Dy(IO3)3·2H2O in P-1, no. 2 | r²SCAN+rVV10 | cell volume V (Z = 2) 465.9 Å³ | volume per atom 12.26 Å³
BiRu2AlO6 in R3, no. 146 | PET-OMat-S (machine-learned potential) | conventional cell volume (hexagonal axes) 348.4 Å³ | number of formula units Z 3 | volume per atom 11.62 Å³
RbLiTa2O6 in R32, no. 155 | SevenNet-l3i5 (machine-learned potential) | cell volume V (hexagonal axes) 384.5 Å³ | number of formula units Z 3
Ba2RuH6 in Fm-3m | LDA | unit-cell volume (Z = 4) 489.0 Å³
Cu2TlBSe4 in I-4, no. 82 | r²SCAN+SOC | unit cell volume (16 atoms) 336.2 Å³
C28H20N6 in P-1 | r²SCAN+rVV10 | unit cell volume 538.9 Å³ | number of formula units Z 1 | volume per atom 9.980 Å³
LaPtGa2Al in Imm2, no. 44 | r2SCAN | conventional cell volume 200.5 Å³ | number of atoms in the cell 10
Zr6PtSb2 in P-62m, no. 189 | HSE06 | volume of the unit cell (Z = 1) 196.0 Å³ | volume per atom 21.78 Å³
Fr2LiSbCl6 in Fm-3m | r²SCAN+rVV10 | unit cell volume (40 atoms) 1155 Å³
hexagonal C40 TiSi2 | TM | unit cell volume 124.0 Å³ | number of atoms in the cell 9
LuSe2 in C2/m, no. 12 | PET-MAD-S 1.6+D3(BJ) (machine-learned potential) | conventional cell volume 294.2 Å³ | number of atoms in the cell 12 | volume per atom 24.52 Å³
WAlSe4 in Cmmm, no. 65 | PBEsol | unit-cell volume (Z = 2) 262.4 Å³